Compound	Symmetry	Method	Volume-normalised absorption cross-section of a small spherical particle in water over 400–700 nm [μm²/μm³]	Volume-normalised absorption cross-section of a small spherical particle in water over 700–1350 nm [μm²/μm³]
Nb₆AlSn	Amm2, no. 38	DFT (r2SCAN)	11	3.7
La₆P₃TeS₂	C2/m, no. 12	r2SCAN+rVV10	8.4	23
LaTh₄Se₅	C2/m, no. 12	r2SCAN+rVV10	39	4.2
Y₂Rh₃CuSi₄	P4̄m2, no. 115	DFT (r2SCAN)	26	5.3
La₂AgAl₆Si₄	R3̄m, no. 166	DFT (r2SCAN)	11	5.9
SrCu₃Ag₂	P6/mmm, no. 191	DFT (r2SCAN)	32	3.3
Y₂SeBr₂	R3̄m, no. 166	r2SCAN+rVV10	39	18
La₃Zn₂Ga	P4/mmm, no. 123	DFT (r2SCAN)	18	4.3
NiRhAuSn	F4̄3m, no. 216	DFT (r2SCAN)	20	7.4
ZrRhPdGa	F-43m	DFT (r2SCAN)	11	8.8
Ta2Ni2Rh	P4/mbm	DFT (r2SCAN)	8.5	4.1
Co2PdSe4	C2/m	DFT (r2SCAN)	20	5.7
TaNi₂P	Pnma, no. 62	DFT (r2SCAN)	11	4.1
La₅AuSn₂	Pbam, no. 55	DFT (r2SCAN)	21	6.0
Nb₂C	P3̄m1, no. 164	DFT (r2SCAN)	12	4.5
Nd₃Ni₆Ga₂	Im3̄m, no. 229	DFT (r2SCAN)	17	3.5
PdPt₃In₄	R3, no. 146	DFT (r2SCAN)	16	4.1
YbGa6	P4/nbm	DFT (r2SCAN)	9.0	3.5
BaAu2Al3	C2/m	DFT (r2SCAN)	17	4.1
Y₂ScZnN	P4/mmm, no. 123	DFT (r2SCAN)	17	5.1
TaV3Ga2	C2/m	DFT (r2SCAN)	11	4.1
Hg₂GeSe	Pmn2₁, no. 31	r2SCAN+rVV10	14	6.6
MnPdCu₂	P4/mmm, no. 123	DFT (r2SCAN)	16	5.2
Ru₂NbSn	I4/mmm, no. 139	DFT (r2SCAN)	4.8	2.9
LaYSi	I4/mmm, no. 139	DFT (r2SCAN)	17	5.1
SrHfZrIr2	I-4m2	DFT (r2SCAN)	14	7.9
La₈AsP₃Se₄	R3̄m, no. 166	r2SCAN+rVV10	8.4	23
YPt₂In	P2₁/m, no. 11	DFT (r2SCAN)	18	4.5
YZn₂Ga	Amm2, no. 38	DFT (r2SCAN)	11	4.4
CaScGe	P4/nmm, no. 129	DFT (r2SCAN)	13	3.2
Cu4Si	Imma	DFT (r2SCAN)	21	4.6
In₂Sn₂Bi	P3̄m1, no. 164	r2SCAN+rVV10	4.4	1.3